{"formula": "Ti4Cu3", "sg": "I4/mmm", "xc": "MACE-MPA-0 (machine-learned potential)", "C44 [GPa]": 87.75, "polycrystalline Poisson's ratio ν (Hill average)": 0.329, "vL (polycrystal) [km s⁻¹]": 5.783, "transverse wave speed cT in a polycrystalline solid [km s⁻¹]": 2.920, "θD from the mean sound velocity [K]": 396.5}
{"formula": "RbCaF3 (100)/NiF2 (100) interface, lattice match 3", "xc": "r²SCAN+rVV10", "W_sep [J/m²]": 0.781, "minimum atom–atom distance between film and substrate [angstrom]": 2.03, "interfacial dipole energy [eV]": -2.95}
{"formula": "K2AmCl6", "sg": "P2_1/c, no. 14", "xc": "r²SCAN+rVV10", "saturation magnetization [T]": 0.22}
{"formula": "LiSr3NbO6", "sg": "R-3c, no. 167", "case": "negative charge carriers (e⁻)", "xc": "r²SCAN+SOC", "maximum PF/τ at 300 K [×10¹⁰ W/(m K² s)]": 20, "maximum PF/τ at 600 K [×10¹⁰ W/(m K² s)]": 31, "maximum PF/τ at 900 K [×10¹⁰ W/(m K² s)]": 33}
{"formula": "Ge5S6", "sg": "C2/m", "xc": "r²SCAN+D4", "modulus of rigidity (G) [GPa]": 15, "modulus of elasticity [GPa]": 36}
{"formula": "La2MgPd3As4", "sg": "P-4m2, no. 115", "xc": "r²SCAN", "average net Bader charge per La atom [e]": 1.63, "average net Bader charge per Mg atom [e]": 1.61, "average net Bader charge per Pd atom [e]": -0.55, "average net Bader charge per As atom [e]": -0.81}
{"formula": "KNa4F5", "sg": "C2/m", "xc": "r²SCAN", "electron effective mass along b [m_0]": 0.56, "effective mass mn* for electrons 14° away from [101] [m_0]": 0.57, "effective mass mn* for electrons 4° away from [10−1] [m_0]": 0.58}
{"formula": "amorphous Sn0.31Ge0.28In0.22Ga0.19O1.795", "xc": "r²SCAN+rVV10", "remark": "a learned potential made the glass", "Born effective charge averaged over Ga atoms [e]": 3.03, "Born effective charge averaged over Ge atoms [e]": 3.54, "Born effective charge averaged over In atoms [e]": 3.38, "Born effective charge averaged over O atoms [e]": -1.98, "Born effective charge averaged over Sn atoms [e]": 4.02}